When Se on P's site in BaGe2P2 (P42mc) is calculated with DD-RSH-CAM, the (1+/0) thermodynamic transition level above the valence band edge is 1.21 eV and the (1+/0) thermodynamic transition level below the conduction band edge is 0.01 eV. We ran DFT-HSE06 on Mg_La in La₃GaO₆ (No. 36) (Wyckoff position 8b at (0.19, 0.39, 0.04)) (remark: further charges may be stable) and found that its (1+/1-) thermodynamic transition level above the valence band edge is 1.53 eV and its (1+/1-) thermodynamic transition level below the conduction band edge is 3.95 eV. When Pm on Hg's site in HgBeSe2 (Pna21) is calculated with DFT-HSE06 (remark: 4f levels left out), the (1+/0) thermodynamic transition level above the valence band edge is 1.91 eV and the (1+/0) thermodynamic transition level below the conduction band edge is 0.01 eV. When W_Sb in Sr₃Ga₃SbSi₂O₁₄ (No. 150) is calculated with DFT-HSE06, the (1+/0) thermodynamic transition level above the valence band edge is 3.98 eV, the (1+/0) thermodynamic transition level below the conduction band edge is 1.54 eV, the (0/1-) thermodynamic transition level above the valence band edge is 4.95 eV and the (0/1-) thermodynamic transition level below the conduction band edge is 0.56 eV. We ran r2SCAN with HSE06 band edges on F on S's site in Mg2SnS4 (Pnma) (site 8d at 0.17 0.5 0.24) (remark: further charges may be stable) and found that its (1+/1-) thermodynamic transition level above the valence band edge is 1.89 eV and its (1+/1-) thermodynamic transition level below the conduction band edge is 1.35 eV. We ran DFT-HSE06 on Znᵢ in ZnSn₂O₅ (No. 63) (remark: further charges may be stable) and found that its (2+/1+) thermodynamic transition level above the valence band edge is 2.65 eV, its (2+/1+) thermodynamic transition level below the conduction band edge is 0.09 eV, its (1+/0) thermodynamic transition level above the valence band edge is 2.72 eV and its (1+/0) thermodynamic transition level below the conduction band edge is 0.02 eV. We ran DFT-r2SCAN on a nearest-neighbor C_B–Si_B pair in c-boron nitride (remark: at or just beyond a band edge in HSE06) and found that its (0/1-) thermodynamic transition level above the valence band edge is 5.05 eV. When V_Rb in CsRb₂CdH₅ (No. 140) is calculated with r2SCAN with HSE06 band edges (remark: further charges may be stable), the (0/1-) thermodynamic transition level above the valence band edge is 0.86 eV and the (0/1-) thermodynamic transition level below the conduction band edge is 2.93 eV. We ran DFT-HSE06 on holes trapped by the film itself in amorphous Si₀.₃₃₃₃O₀.₆₆₆₇ (site-averaged) (remark: this method failed its lab check; a learned potential made the glass; HSE06 spreads holes too much in silica; often metastable) and found that its (2+/1+) thermodynamic transition level above the valence band edge is -1.05 eV, its (2+/1+) thermodynamic transition level below the conduction band edge is 8.53 eV, its (2+/0) thermodynamic transition level above the valence band edge is -0.54 eV and its (2+/0) thermodynamic transition level below the conduction band edge is 8.02 eV. When Si_Sb in CsSb(PO₄)₂ (No. 147) is calculated with DFT-HSE06 (remark: further charges may be stable), the (0/1-) thermodynamic transition level above the valence band edge is 1.16 eV and the (0/1-) thermodynamic transition level below the conduction band edge is 4.08 eV. When N_O in Hf₃GeO₈ (No. 121) (atomic position 8i: 0.21, 0.21, 0.41) is calculated with r2SCAN with HSE06 band edges, the (3+/2+) thermodynamic transition level above the valence band edge is 1.19 eV, the (3+/2+) thermodynamic transition level below the conduction band edge is 5.19 eV, the (0/1-) thermodynamic transition level above the valence band edge is 1.77 eV and the (0/1-) thermodynamic transition level below the conduction band edge is 4.62 eV. When Mg_La in BaLa₂PdO₅ (No. 127) is calculated with r2SCAN with HSE06 band edges (remark: further charges may be stable), the (0/1-) thermodynamic transition level above the valence band edge is 0.67 eV and the (0/1-) thermodynamic transition level below the conduction band edge is 3.60 eV. We ran r2SCAN+rVV10 with HSE06 band edges on Hᵢ in Cs₃Pr₂PmS₆ (No. 12) (remark: 4f levels left out) and found that its (1+/1-) thermodynamic transition level above the valence band edge is 2.07 eV and its (1+/1-) thermodynamic transition level below the conduction band edge is 0.93 eV. When Al on Mg's site in BaMgBiF (P4/nmm) is calculated with r2SCAN+rVV10 with HSE06 band edges, the (1+/0) thermodynamic transition level above the valence band edge is 1.48 eV and the (1+/0) thermodynamic transition level below the conduction band edge is 0.02 eV. We ran DD-RSH-CAM on V_O in ScTiSbO₆ (No. 163) (remark: further charges may be stable) and found that its (2+/0) thermodynamic transition level above the valence band edge is 3.38 eV and its (2+/0) thermodynamic transition level below the conduction band edge is 2.40 eV. We ran DFT-HSE06 on Sb_Sn in kiddcreekite Cu₆SnWS₈ and found that its (1+/0) thermodynamic transition level above the valence band edge is 1.02 eV, its (1+/0) thermodynamic transition level below the conduction band edge is 0.59 eV, its (0/1-) thermodynamic transition level above the valence band edge is 1.48 eV and its (0/1-) thermodynamic transition level below the conduction band edge is 0.12 eV. When B_Si in hexagonal tungsten disilicide is calculated with r2SCAN with HSE06 band edges, the (0/1-) thermodynamic transition level above the valence band edge is 0.00 eV and the (0/1-) thermodynamic transition level below the conduction band edge is 0.44 eV. We ran DFT-HSE06 on Hᵢ in Ca₃VN₃ (No. 63) and found that its (1+/0) thermodynamic transition level above the valence band edge is 0.95 eV and its (1+/0) thermodynamic transition level below the conduction band edge is 0.94 eV. When Be vacancy in alpha-BeI2 (Ibam) is calculated with r2SCAN+rVV10 with HSE06 band edges, the (1+/0) thermodynamic transition level above the valence band edge is 0.32 eV, the (1+/0) thermodynamic transition level below the conduction band edge is 4.46 eV, the (0/1-) thermodynamic transition level above the valence band edge is 1.22 eV, the (0/1-) thermodynamic transition level below the conduction band edge is 3.55 eV, the (1-/2-) thermodynamic transition level above the valence band edge is 2.30 eV and the (1-/2-) thermodynamic transition level below the conduction band edge is 2.48 eV. We ran DFT-HSE06 on V_Sn in wurtz-kesterite Li₂ZnSnSe₄ and found that its (2+/1+) thermodynamic transition level above the valence band edge is 0.83 eV, its (2+/1+) thermodynamic transition level below the conduction band edge is 1.75 eV, its (1+/0) thermodynamic transition level above the valence band edge is 1.35 eV, its (1+/0) thermodynamic transition level below the conduction band edge is 1.23 eV, its (0/2-) thermodynamic transition level above the valence band edge is 2.08 eV and its (0/2-) thermodynamic transition level below the conduction band edge is 0.50 eV. When V_Se in Zn₃BeSe₄ (No. 215) is calculated with DD-RSH-CAM, the (2+/0) thermodynamic transition level above the valence band edge is 1.64 eV, the (2+/0) thermodynamic transition level below the conduction band edge is 1.96 eV, the (0/2-) thermodynamic transition level above the valence band edge is 3.11 eV and the (0/2-) thermodynamic transition level below the conduction band edge is 0.49 eV. When Ba_Sr in celestite (strontium sulfate) is calculated with DD-RSH-CAM, the (0/2-) thermodynamic transition level above the valence band edge is 8.47 eV and the (0/2-) thermodynamic transition level below the conduction band edge is 2.21 eV. We ran DD-RSH-CAM on Li_Sr in double perovskite Sr₂CaWO₆ (No. 14) and found that its (1+/0) thermodynamic transition level above the valence band edge is 2.10 eV, its (1+/0) thermodynamic transition level below the conduction band edge is 3.90 eV, its (0/1-) thermodynamic transition level above the valence band edge is 2.16 eV and its (0/1-) thermodynamic transition level below the conduction band edge is 3.84 eV. We ran r2SCAN with HSE06 band edges on V_O in La₂O₂(O₂) (No. 12) (atomic position 4i: 0.15, 0, 0.86) (remark: further charges may be stable) and found that its (0/1-) thermodynamic transition level above the valence band edge is 2.19 eV, its (0/1-) thermodynamic transition level below the conduction band edge is 3.08 eV, its (1-/2-) thermodynamic transition level above the valence band edge is 2.24 eV and its (1-/2-) thermodynamic transition level below the conduction band edge is 3.04 eV. We ran DD-RSH-CAM on F_Te in ordered MgTe₀.₅Se₀.₅ (No. 122) (remark: further charges may be stable) and found that its (1+/1-) thermodynamic transition level above the valence band edge is 3.07 eV and its (1+/1-) thermodynamic transition level below the conduction band edge is 0.94 eV. When F_O in TiGeO₄ (No. 14) (crystallographic site 4e, x/a = 0.16, y/b = 0.19, z/c = 0.36) is calculated with DFT-HSE06 (remark: further charges may be stable), the (1+/0) thermodynamic transition level above the valence band edge is 2.96 eV and the (1+/0) thermodynamic transition level below the conduction band edge is 0.26 eV. When F_S in AgInTeS (No. 9) is calculated with r2SCAN+rVV10 with HSE06 band edges, the (1+/1-) thermodynamic transition level above the valence band edge is 0.93 eV and the (1+/1-) thermodynamic transition level below the conduction band edge is 0.22 eV. We ran DD-RSH-CAM on V_O in ilmenite-type magnesium metagermanate and found that its (1-/2-) thermodynamic transition level above the valence band edge is 7.14 eV and its (1-/2-) thermodynamic transition level below the conduction band edge is 0.54 eV. When V_Sb in K₂ZnSb(SH)S₃ (No. 2) is calculated with DFT-HSE06, the (2+/1+) thermodynamic transition level above the valence band edge is 0.00 eV, the (2+/1+) thermodynamic transition level below the conduction band edge is 3.69 eV, the (1+/1-) thermodynamic transition level above the valence band edge is 2.13 eV, the (1+/1-) thermodynamic transition level below the conduction band edge is 1.56 eV, the (1-/3-) thermodynamic transition level above the valence band edge is 2.22 eV and the (1-/3-) thermodynamic transition level below the conduction band edge is 1.47 eV. We ran DFT-HSE06 on Ru_Mo in 2H-molybdenum(IV) sulfide (No. 194) and found that its (1+/0) thermodynamic transition level above the valence band edge is 0.37 eV, its (1+/0) thermodynamic transition level below the conduction band edge is 1.09 eV, its (0/1-) thermodynamic transition level above the valence band edge is 1.26 eV and its (0/1-) thermodynamic transition level below the conduction band edge is 0.20 eV. When V_O in BaAl₄O₇ (No. 62) (Wyckoff 8d, x = 0.11, y = 0.61, z = 0.65) is calculated with DD-RSH-CAM (remark: further charges may be stable), the (2+/0) thermodynamic transition level above the valence band edge is 5.65 eV and the (2+/0) thermodynamic transition level below the conduction band edge is 2.71 eV. We ran DFT-HSE06 on Auᵢ in amorphous Si₀.₄N₀.₄O₀.₂ (site-averaged) (remark: this method failed its lab check in oxides; a learned potential made the glass; often metastable; the carrier often lies away from the defect) and found that its (2+/1+) thermodynamic transition level above the valence band edge is -0.15 eV and its (2+/1+) thermodynamic transition level below the conduction band edge is 4.84 eV.